DFT results

Ti₅K₂O₈N₂ in C2/m was studied in r²SCAN+rVV10, where its unit-cell volume (34 atoms) equals 427.7 Å³. Within PBEsol, Lu₄Hf₃O₁₂ (lutetium hafnium oxide) in P-1 is found to have a unit-cell volume of 237.2 Å³ and a number of atoms in the cell of 19.